r²SCAN run on Sr4NiV2O10 (I4/mmm) (remark: another spin order may be lower) finished: magnetic moment = 1.85 μB per formula unit
GGA-PBEsol run on Ti2TaVC4 (P63/mmc) finished: magnetic moment = 0.00 μB per formula unit
r²SCAN run on Na2AuH6 (Fm-3m) finished: magnetic moment = 0.00 μB per formula unit
MGGAC run on FeNi3S4 (P-43m) (remark: doubtful) finished: magnetic moment = 0.01 μB per formula unit
r²SCAN run on FeAl2Si (P63/mmc) finished: magnetic moment = 0.00 μB per formula unit
r2SCAN+rVV10 run on InPO4·H2O (P-1) finished: magnetic moment = 0.00 μB per formula unit
r2SCAN+rVV10 run on K2SrB3CN2 (C2) finished: magnetic moment = 0.00 μB per formula unit
PBE+U run on YAgCr2O6 (Pmn21) (remark: another spin order may be lower) finished: magnetic moment = 4.0 μB per formula unit
r2SCAN+U run on Ba2MgPuO6 (Fm-3m) finished: magnetic moment = 0.00 μB per formula unit
PBE+U run on V6AgO15 (Cm) finished: magnetic moment = 0.99 μB per formula unit
r²SCAN run on Ca2PtRhO6 (C2/m) finished: magnetic moment = 0.00 μB per formula unit
r²SCAN run on Sc2TcO5 (Cmcm) finished: magnetic moment = 0.00 μB per formula unit
r²SCAN run on Pd4Au (I4/m) finished: magnetic moment = 1.3 μB per formula unit
HSE06 run on Li2ZnB2O5 (P21/c) finished: magnetic moment = 0.00 μB per formula unit
r2SCAN+D4 run on Li2BiAsS4 (P21) finished: magnetic moment = 0.00 μB per formula unit
GGA-PBE run on CoPt3Ni2 (P2/m) (remark: another spin order may be lower) finished: magnetic moment = 4.36 μB per formula unit
AM05 run on Co2PtPd (Pmmm) (remark: another spin order may be lower) finished: magnetic moment = 4.41 μB per formula unit
HSE06+D3 run on cristobalite-like GeSe2 (I-42d) finished: magnetic moment = 0.00 μB per formula unit
r²SCAN run on ZrCd (P4/nmm) finished: magnetic moment = 0.00 μB per formula unit
r²SCAN run on EuCuTeF (P4/nmm) (remark: the magnetic order is undecided) finished: magnetic moment = 7.0 μB per formula unit
r²SCAN run on Li2Pd2Be (I4/mmm) finished: magnetic moment = 0.00 μB per formula unit
r2SCAN+rVV10 run on Mg2HgS3 (Cmc21) finished: magnetic moment = 0.00 μB per formula unit
r²SCAN run on Sr3LaFe2Mo2O12 (P-4) finished: magnetic moment = 7.0 μB per formula unit
GGA-PBEsol run on Na2Li7As3 (I4/mmm) finished: magnetic moment = 0.00 μB per formula unit
PBE+U run on Ca4VMn2O10 (I4/mmm) (remark: another spin order may be lower) finished: magnetic moment = 6.94 μB per formula unit
GGA-PBEsol run on Zr2TiCrN4 (P2/m) finished: magnetic moment = 0.00 μB per formula unit
HSE06+D3 run on cation-ordered orthorhombic ZnTiN2 finished: magnetic moment = 0.00 μB per formula unit
r2SCAN+rVV10 run on CrSn4Se8 (R-3m) finished: magnetic moment = 0.00 μB per formula unit
HISS run on YCoSi (P4/nmm) (remark: doubtful: it relaxed to a cell whose proportions differ from the given one's by over 8%; other calculations of this phase find no net moment) finished: magnetic moment = 1.82 μB per formula unit
HSE06 run on Pb2CdTeO6 (C2/c) finished: magnetic moment = 0.00 μB per formula unit
r²SCAN run on Lu2Ni2Bi (Cmmm) finished: magnetic moment = 0.00 μB per formula unit
r²SCAN run on Be2GeSiN4 (I-4) finished: magnetic moment = 0.00 μB per formula unit